First-principles data

Calculations on HZO (Pmmn, No. 59) with BLYP yield a unit-cell volume of 141.8 Å³ and a number of atoms in the cell of 12.